Ca11Si4O18S [I4/mmm] / DFT-r2SCAN / heat of formation -3.24 eV atom⁻¹
Pt4Mo5 [I4/mmm] / DFT-r2SCAN / number of electrons in occupied 4d states per Mo atom 5.2 / occupied Mo 4d band center relative to the Fermi level -2.69 eV / number of electrons in occupied 5d states per Pt atom 8.8 / occupied Pt 5d band center relative to the Fermi level -4.08 eV
RuAcSr2O6 [P2_1/c] / DFT-r2SCAN / formation energy relative to the convex hull 57 meV atom⁻¹ / cohesive energy E_c 5.63 eV atom⁻¹ / crystallographic density D_x 6.56 g/cm3 / ΔH_f (incl. SOC) -2.583 eV atom⁻¹
Al3Ni12Nb [P4/mmm] / DFT-r2SCAN / saturation magnetization 0.11 T / spin polarisation P(E_F) -65 %
Zn0.5Ni0.5Pt [P4/mmm], randomly mixed alloy / DFT-r2SCAN / heat of formation -0.37 eV atom⁻¹
NpCuFrSe3 [Cmcm] / r²SCAN+rVV10 / effective mass of electrons along the crystallographic a axis 2.0 m_e / conduction-band effective mass along c 4.1 m_e
BiIn2SbO8 [Cmmm], at 600 K / DFT-r2SCAN / lattice contribution to the thermal conductivity 8.4 W m-1 K-1 / κ_L (isotopically pure) 8.4 W m-1 K-1 / lattice thermal conductivity at a grain size of 100 nm 6.0 W m-1 K-1 / lattice thermal diffusivity 2.8 mm²/s / ρc_v 3.00 MJ/(m³ K) / heat-capacity-weighted anharmonic linewidth (% of frequency) 2.6
OsSn2 [Fmmm], on the lattice of FeSn2 / DFT-PBEsol / mean nearest-neighbor separation 2.717 Å / average of the 10 shortest interatomic distances from the Os site 2.736 Å
NbGaBa2O6 [Fm-3m], F_O defect / r²SCAN with HSE06 band edges (remark: further charges may be stable) / full width at half maximum of the emission band at 300 K for hole capture at charge 0 0.67 eV
ordered Mg0.5Zn0.5Se [R3m] / r²SCAN+rVV10 / root mean square atomic displacement (Mg, ∥ c, 298 K) 0.119 Å / root mean square atomic displacement (Mg, ⊥ c, 298 K) 0.122 Å / root mean square atomic displacement (Zn, ∥ c, 298 K) 0.120 Å / root mean square atomic displacement (Zn, ⊥ c, 298 K) 0.121 Å / root mean square atomic displacement (Se, ∥ c, 298 K) 0.107 Å / root mean square atomic displacement (Se, ⊥ c, 298 K) 0.109 Å
AmLiSiO4 [P2_1/c] / DFT-r2SCAN / heat of formation -3.01 eV atom⁻¹
ZnO(0001)/LaRh2 interface / DFT-r2SCAN / interface energy per unit area -2.93 J m⁻²
VCdNaO4 [Cmcm] / DFT-HSE06 / theoretical electronic band gap 4.36 eV
Sn2PdSr2O8 [C2/m] / DFT-HSE06 / high-frequency dielectric constant 3.93 / refractive index 1.98 / linear birefringence 0.307 / reflectivity below the band gap 0.108 / optical polarizability 22.2 Å³ per formula unit
Al2Ru2SrB [P4/mmm] / DFT-r2SCAN / Fermi-level DOS projected onto Sr 4d orbitals (per eV per Sr atom) 0.36 / Fermi-level DOS projected onto Ru 4d orbitals (per eV per Ru atom) 0.45 / Fermi-level DOS projected onto Al 3p orbitals (per eV per Al atom) 0.33 / Fermi-level DOS projected onto B 2p orbitals (per eV per B atom) 0.11
Cs2MgTe2 [Ibam] / Meep, on r²SCAN+rVV10 with the gap of HSE06 / wire-grid polarisation extinction ratio for 248 nm light 38.9 dB / WGP transmittance at 248 nm 42 %
TiSbSe3 [Pnma] / DFT-HSE06 / size of the largest magnetic moment inside any titanium atomic sphere 0.81 μB
EuRbO2 [R-3m], temp. 600 K / DFT-r2SCAN / a-axis lattice thermal conductivity of a single 100 nm grain 3.2 W m-1 K-1 / b-axis lattice thermal conductivity of a single 100 nm grain 3.2 W m-1 K-1 / lattice thermal conductivity κ_L of an individual 100 nm crystallite along the c axis 1.5 W m-1 K-1
Ni8ZnSn2 [Immm] / DFT-r2SCAN / (ρλ)_max (worst transport axis) 12.1 ×10⁻¹⁶ Ω m² / current spin polarization 48 %
non-crystalline NbTiOx (Nb:Ti = 61:39) / DFT-r2SCAN (remark: a learned potential made the glass) / static dielectric constant 26.808
CaScNi2Si4 [Amm2] / DFT-r2SCAN / mean Ca Bader volume 12.3 Å^3 / mean Sc Bader volume 11.4 Å^3 / mean Ni Bader volume 15.5 Å^3 / mean Si Bader volume 17.7 Å^3
La6Ir3P [P21/m] / DFT-r2SCAN / Bader partial charge averaged over La sites 1.32 e / Bader partial charge averaged over Ir sites -2.03 e / Bader partial charge averaged over P sites -1.80 e
LuB2C [Pbam] / DFT-r2SCAN / spectral width of the hyperbolic regime 0.00 eV / absorptive part ε_2 of the interband dielectric function averaged from 800 to 2500 nm 17
Ga2Ni6Dy3 [Im-3m] / DFT-r2SCAN / highest phonon frequency ω_max 268 1/cm / DOS-weighted average phonon frequency ω_av 150 1/cm / Debye characteristic temperature from the first moment of the phonon spectrum 287 K / widest phononic band gap 0 1/cm / vibrational zero-point energy 27.8 meV atom⁻¹ / specific heat at constant volume at 298 K 0.267 J/g·K
C12H9N3O2S [P-1] / r²SCAN+rVV10 / electric field gradient V_zz at S 20.7 ×10²¹ V/m² / S quadrupolar asymmetry parameter η_Q 0.67 / abs(C_Q) for S 34.8 MHz / max. NQR freq. (S) 18.7 MHz
Os2TlRb3O8 [P-3m1] / DFT-r2SCAN / spacing between the uppermost valence band and the next one of like spin 0.00 eV
α-quartz germanium dioxide [P3_121] / DFT-r2SCAN (remark: signs depend on the cell's orientation) / ionic Pockels tensor component r11^ion -0.22 pm/V / ionic Pockels tensor component r41^ion 0.08 pm/V
POCl3 [Pmn2_1] / G0W0+BSE / ground-state direct-exciton binding energy 3.024 eV / lowest optically allowed excitonic transition energy 7.181 eV / strong optical absorption onset E_onset at 10 μm⁻¹ 7.044 eV / reflectance at 589 nm 4.421 % / index of refraction n for 589 nm light 1.532
SnInAg [Ima2] / DFT-r2SCAN / real part ε_1 of the complex permittivity for 633 nm light -28 / imaginary part of the dielectric constant at a wavelength of 633 nm 24
Ga2Na4S5 [P2_1/c] / DFT-r2SCAN / theoretical direct gap E_g^dir 3.21 eV
Ba4CuSb3O12 [Im-3m] / DFT-r2SCAN / Bader partial charge averaged over Ba sites 1.60 e / Bader partial charge averaged over Cu sites 0.99 e / Bader partial charge averaged over Sb sites 2.91 e / Bader partial charge averaged over O sites -1.34 e
C6H13HgNO2Se [P2_1] / r²SCAN+rVV10 / nearest-neighbour N–H distance 1.03 Å / nearest-neighbour H–C distance 1.09 Å / nearest-neighbour C–O distance 1.26 Å / nearest-neighbour C–Se distance 1.95 Å / nearest-neighbour Hg–C distance 2.07 Å